First-principles data

compound, symmetry, system, method, remark, result
MnPt₂Cu₆, "C2/m, no. 12", "(100)-oriented surface, t_film = 15.8 Å", PBEsol, not the ground state, D(E) averaged from about 0.2 eV below to about 0.2 eV above EF 0.431 states/eV per atom; spin polarisation in the vicinity of the Fermi level -8.43 %; maximum spin magnetic moment on a single atom 3.504 μB
Nb₂AlC, "R3̄m, no. 166", -, r²SCAN, -, D(E) averaged from about 0.2 eV below to about 0.2 eV above EF 0.561 states/eV per atom; average Fermi velocity 4.212 10⁵ m/s
tetragonal CsO2, I4/mmm, -, optB88-vdW, "doubtful: the average over energy may be far from the value at the Fermi level itself, and can even change the other way", D(E) averaged from about 0.2 eV below to about 0.2 eV above EF 2.293 states/eV per atom
CaCo2Ge2, I4/mmm, on the lattice of BaCo2Ge2, PBEsol+SOC, -, D(E) averaged from about 0.2 eV below to about 0.2 eV above EF 0.418 states/eV per atom
NbSnS₂Se₂, "P3̄m1, no. 164", "(0001) biaxial strain, ε∥ = +1%, ε⊥ = 0", HSE06+D3(BJ), -, D(E) averaged from about 0.2 eV below to about 0.2 eV above EF 0.290 states/eV per atom
Ru₃Ni₂Cu, "P4mm, no. 99", ε_biax = -1.5% in the (001) plane, r²SCAN, -, D(E) averaged from about 0.2 eV below to about 0.2 eV above EF 1.167 states/eV per atom; strain-induced change in total energy 5.056 meV atom⁻¹; ⟨σ∥⟩ (tension positive) -4.358 GPa
MnP-type NiGe, -, ε_biax = -0.8% in the (010) plane, AM05, -, D(E) averaged from about 0.2 eV below to about 0.2 eV above EF 0.290 states/eV per atom; strain-induced change in total energy 0.493 meV atom⁻¹; ⟨σ∥⟩ (tension positive) -1.031 GPa
TaNb4CN4, I4mm, "(110) surface, 4.4 Å film", HSEsol, -, D(E) averaged from about 0.2 eV below to about 0.2 eV above EF 0.336 states/eV per atom
SrCaZnGa, "F4̄3m, no. 216", lattice fixed to that of SrCaMgGa, HSEsol, -, D(E) averaged from about 0.2 eV below to about 0.2 eV above EF 0.543 states/eV per atom
Mo₂IrO₆, "P3̄m1, no. 164", -, PBEsol, not the ground state, D(E) averaged from about 0.2 eV below to about 0.2 eV above EF 0.337 states/eV per atom; spin polarisation in the vicinity of the Fermi level -48.69 %; Hill shear modulus 98.26 GPa; Young's modulus (Voigt–Reuss–Hill average) 265.0 GPa; second-order elastic constant C11 411.4 GPa; second-order elastic constant C12 243.8 GPa
HfTiMoZn, "F4̄3m, no. 216", -, r2SCAN+rVV10, -, D(E) averaged from about 0.2 eV below to about 0.2 eV above EF 0.877 states/eV per atom; average Fermi velocity 3.361 10⁵ m/s
RhTeS₂, "C2/m, no. 12", ε_biax = +1.6% in the (001) plane, r²SCAN, -, D(E) averaged from about 0.2 eV below to about 0.2 eV above EF 0.309 states/eV per atom; average Fermi velocity 5.887 10⁵ m/s; strain-induced change in total energy 5.954 meV atom⁻¹; ⟨σ∥⟩ (tension positive) 2.709 GPa
CoFe₃Ni₄, "P4/mmm, no. 123", -, PBEsol, -, D(E) averaged from about 0.2 eV below to about 0.2 eV above EF 0.758 states/eV per atom; spin polarisation in the vicinity of the Fermi level -45.11 %; maximum spin magnetic moment on a single atom 2.508 μB
Sr2OsBiO6, R-3, -, PBEsol+SOC, -, D(E) averaged from about 0.2 eV below to about 0.2 eV above EF 0.229 states/eV per atom; maximum spin magnetic moment on a single atom 1.640 μB; maximum absolute m_orb over all atomic sites 0.136 μB
V₃Mo, "Cmcm, no. 63", "(001)-oriented surface, t_film = 6.4 Å", HSE06, -, D(E) averaged from about 0.2 eV below to about 0.2 eV above EF 0.811 states/eV per atom
LaAu₂Sn₂, "P2₁/m, no. 11", -, r²SCAN, doubtful, D(E) averaged from about 0.2 eV below to about 0.2 eV above EF 0.347 states/eV per atom
HfVS₂Te₂, "P6̄m2, no. 187", lattice fixed to that of HfMoS₂Te₂, rVV10, -, D(E) averaged from about 0.2 eV below to about 0.2 eV above EF 0.497 states/eV per atom; spin polarisation in the vicinity of the Fermi level 13.51 %; maximum spin magnetic moment on a single atom 0.979 μB
MgIn₂As₂, "P6₃/mmc, no. 194", "(0001)-oriented surface, t_film = 8.6 Å", HSE06, -, D(E) averaged from about 0.2 eV below to about 0.2 eV above EF 0.637 states/eV per atom
ordered Mg₀.₅Zn₀.₅LaGe, "Immm, no. 71", -, optB86b-vdW, -, D(E) averaged from about 0.2 eV below to about 0.2 eV above EF 0.538 states/eV per atom
SrLa₂Cu₆, "P6/mmm, no. 191", -, AM05, -, D(E) averaged from about 0.2 eV below to about 0.2 eV above EF 0.648 states/eV per atom
La₂Ru₃CoZn₄, "P4̄m2, no. 115", -, HSE12s, -, D(E) averaged from about 0.2 eV below to about 0.2 eV above EF 0.333 states/eV per atom; maximum spin magnetic moment on a single atom 2.236 μB
Zr₂Ir₃Cd₂, "R3̄m, no. 166", -, r2SCAN+rVV10+SOC, -, D(E) averaged from about 0.2 eV below to about 0.2 eV above EF 0.460 states/eV per atom
Fe₉Pt, "P6̄m2, no. 187", lattice fixed to that of Ru₉Pt, optB88-vdW, -, D(E) averaged from about 0.2 eV below to about 0.2 eV above EF 1.508 states/eV per atom; spin polarisation in the vicinity of the Fermi level -76.63 %; maximum spin magnetic moment on a single atom 2.726 μB
Y4Zn3Sn, R-3m, "(10-10) surface, 5.8 Å film", HSE06, -, D(E) averaged from about 0.2 eV below to about 0.2 eV above EF 0.705 states/eV per atom
TiBi₂, "Fddd, no. 70", "(100)-oriented surface, t_film = 8.6 Å", vdW-DF3-opt1, -, D(E) averaged from about 0.2 eV below to about 0.2 eV above EF 0.856 states/eV per atom
TaAuAg, "P4/nmm, no. 129", -, HSE12, -, D(E) averaged from about 0.2 eV below to about 0.2 eV above EF 0.285 states/eV per atom
Hf₄CN₃, "Cmmm, no. 65", lattice fixed to that of Ti₄CN₃, PBEsol, -, D(E) averaged from about 0.2 eV below to about 0.2 eV above EF 0.222 states/eV per atom
VTa2W3, P4/mmm, on the lattice of TiTa2W3, OFR2, -, D(E) averaged from about 0.2 eV below to about 0.2 eV above EF 0.854 states/eV per atom
WC, Fm-3m, -, PBEsol, -, D(E) averaged from about 0.2 eV below to about 0.2 eV above EF 0.537 states/eV per atom; average Fermi velocity 7.304 10⁵ m/s; energy per atom referenced to the WC-type structure 453.9 meV atom⁻¹
Ru₄CoNi₃, "Imm2, no. 44", at a pressure of 10 GPa, PBEsol, -, D(E) averaged from about 0.2 eV below to about 0.2 eV above EF 1.124 states/eV per atom; spin polarisation in the vicinity of the Fermi level -4.82 %; maximum spin magnetic moment on a single atom 0.891 μB
ZnPd₂Cu, "Fm3̄m, no. 225", lattice fixed to that of MgPd₂Cu, HISS+SOC, -, D(E) averaged from about 0.2 eV below to about 0.2 eV above EF 0.120 states/eV per atom
ZrV₂Ga₄, "I4/mmm, no. 139", "(101)-oriented surface, t_film = 12.0 Å", PBEsol, -, D(E) averaged from about 0.2 eV below to about 0.2 eV above EF 0.701 states/eV per atom